Computed values

DFT-r2SCAN run on CaAlNi4 in F-43m, constrained to the CaMgNi4 lattice finished: lowest optical-branch frequency at the BZ center (negative for an imaginary mode) = 124.0 cm^-1
r2SCAN+rVV10 run on RbPaAt6 in C2/m finished: energy above the convex hull = 5 meV atom⁻¹, mass density = 6.49 g/cm^3, ΔHf (incl. SOC) = -0.868 eV per atom